First-principles data

When undoped Ti0.95Zr0.05O2 (alloy, rutile, P42/mnm) is measured, the optical gap is 2.81 eV (ceramic, diffuse reflectance Tauc plot).
Task: estimate the HSE06 result for a disordered solid solution of Ti0.95Zr0.05O2 [Pbca].
Answer: calculated band gap including spin-orbit coupling 3.91 eV and calculated bowing parameter b of the energy gap 0.70 eV

Task: estimate the HSE06 result for a disordered solid solution of Be0.25Zn0.75SiN2 [Pna2_1].
Answer: calculated band gap including spin-orbit coupling 5.39 eV, calculated smallest direct band-gap energy E_g,dir 5.63 eV and calculated bowing parameter b of the energy gap 1.50 eV

Q: What does HSE06 give for a disordered solid solution of Cu2CdSi0.875Ge0.125S4 [Pmn2_1]?
A: The calculated band gap including spin-orbit coupling is 2.22 eV and the calculated bowing parameter b of the energy gap is 0.23 eV.

Task: estimate the r2SCAN+U result for monoclinic Tl2NiIrO6 [C2/m].
Answer: calculated band gap including spin-orbit coupling 0.00 eV

Q: What does HSE06+D3 give for triclinic TlRe8Te8Se8Cl31 [P1]?
A: The calculated band gap including spin-orbit coupling is 1.89 eV, the D_calc is 4.96 g/cm3 and the decomposition energy (negative if stable) is 26 meV per atom.

Task: estimate the HSE06 result for LiMgZn12AlGeF32 [P1].
Answer: calculated band gap including spin-orbit coupling 4.93 eV

Q: What does HSE06 give for triclinic BaV8O21 [P-1]?
A: The calculated band gap including spin-orbit coupling is 2.41 eV.

Q: What does r²SCAN give for Hf3MoC4 [R-3m]?
A: The calculated band gap including spin-orbit coupling is 0.00 eV.